Simulation summary

Q: What does r2SCAN give for tetragonal Ca2Pd4AgGa3 in P-4m2?
A: The occupation n_4d per Pd atom is 9.4, the band center ε_4d − EF of occupied Pd states is -3.32 eV, the occupation n_4d per Ag atom is 9.8, the band center ε_4d − EF of occupied Ag states is -4.99 eV, the occupation n_4s per Ga atom is 1.4 and the band center ε_4s − EF of occupied Ga states is -6.49 eV.

Task: estimate the r2SCAN result for Cu15ZnAl4 in P4/mmm.
Answer: occupation n_3d per Cu atom 9.8, band center ε_3d − EF of occupied Cu states -3.45 eV, occupation n_3d per Zn atom 10, band center ε_3d − EF of occupied Zn states -7.69 eV, occupation n_3p per Al atom 2.8 and band center ε_3p − EF of occupied Al states -4.12 eV

Q: What does r2SCAN give for Li3Co2H9 in P63/mmc?
A: The mean atomic volume is 7.4 Å³/atom.

Q: What does r²SCAN+rVV10 give for the monoclinic Ba2GaGeN (001) surface in P21/m (Ba-terminated, with Ge beneath)?
A: The perpendicular relaxation of the outermost barium atoms away from the slab's central plane is -0.08 Å.